At the r2SCAN level, Ga2 Ge1 Na1 Ni1 [I4mm, no. 107] shows a cell volume of 174.8 Å³ and a number of atoms in the cell of 10.
At the r2SCAN+rVV10 level, Hf1 Ru1 Si1 [P-62m, no. 189] shows a unit-cell volume (Z = 3) of 138.6 Å³ and a volume per atom of 15.40 Å³.
According to r2SCAN+D4, Ag1 Lu1 O1 Se1 [P4bm, no. 100] has a cell volume V of 280.5 Å³ and a number of formula units Z of 4.
At the SevenNet-0 (machine-learned potential) level, Ag2 Nb1 O6 Ta1 [R3, no. 146] shows a cell volume V (hexagonal axes, 30 atoms) of 380.9 Å³ and a volume per atom of 12.70 Å³.
At the PBEsol level, F4 Fr2 H2 In1 K1 [I4/mmm, no. 139] shows a volume of the unit cell (Z = 2) of 396.2 Å³.
At the r2SCAN+rVV10 level, Ni3 P1 Ti1 [P4/nmm, no. 129] shows a unit cell volume (10 atoms) of 115.5 Å³ and a volume per atom of 11.55 Å³.
According to PET-MAD-S 1.6 (machine-learned potential), yttrium orthoaluminate [R-3c, no. 167] has a conventional cell volume (hexagonal axes, Z = 6) of 303.6 Å³.
At the PET-MAD-S 1.6 (machine-learned potential) level, Cd3SSe2 [Immm] shows a cell volume of 264.0 Å³, a number of formula units Z of 2 and a volume per atom of 22.00 Å³.
According to PBEsol, Nb6 O16 Sr1 [Amm2, no. 38] has a unit cell volume (Z = 2) of 588.7 Å³ and a volume per atom of 12.80 Å³.
At the GFN1-xTB (tight binding) level, Ga7N2P3As2 [Cm] shows a cell volume V of 553.9 Å³ and a number of atoms in the cell of 28.
At the PET-OMat-S (machine-learned potential) level, Cr1 Fe1 Ni2 P2 [P-62m, no. 189] shows a cell volume (18 atoms) of 202.3 Å³.
According to r2SCAN+rVV10, Be1 Cl12 Hf4 Zr2 [P-1, no. 2] has a unit cell volume (Z = 1) of 463.2 Å³.
According to PBE, B4 Fe1 Tm2 [Ibam, no. 72] has a unit-cell volume of 403.5 Å³ and a number of atoms in the cell of 28.
At the MACE-MPA-0 (machine-learned potential) level, Pd2NiGe4 [C2/m] shows a cell volume (14 atoms) of 234.0 Å³ and a volume per atom of 16.71 Å³.
According to HISS, Al3AsTe2 [C2/m] has a unit cell volume of 265.2 Å³, a number of atoms in the cell of 12 and a volume per atom of 22.10 Å³.
According to PBE, In1 Mn2 Na1 Te4 [I-42m, no. 121] has a cell volume of 551.0 Å³ and a number of atoms in the cell of 16.
At the r2SCAN level, Bi1 La1 Te1 Y1 [R3m, no. 160] shows a unit cell volume (hexagonal axes, Z = 3) of 395.7 Å³.
According to PBEsol, Nb2Sn [I4/mmm] has a volume of the conventional unit cell of 112.0 Å³ and a number of atoms in the cell of 6.
At the r2SCAN+rVV10 level, CsVH2Br8 [P-1] shows a unit cell volume (12 atoms) of 331.2 Å³.
At the SevenNet-0 (machine-learned potential) level, CSiO4 [F-43m] shows a unit cell volume (24 atoms) of 328.5 Å³ and a volume per atom of 13.69 Å³.
According to PET-OMat-S (machine-learned potential), NbMoCo2Si2 [Pmn21] has a volume of the unit cell (12 atoms) of 156.5 Å³.
According to HSE06, Ba4SbP [P4/mmm] has a unit cell volume of 250.3 Å³ and a number of atoms in the cell of 6.
At the PBEsol level, Hg1 Pd2 Zr1 [Fmmm, no. 69] shows a volume of the conventional unit cell of 272.4 Å³ and a number of atoms in the cell of 16.
At the Tersoff (force field) level, Ge1 Si2 [I-4m2, no. 119] shows a cell volume (12 atoms) of 250.2 Å³.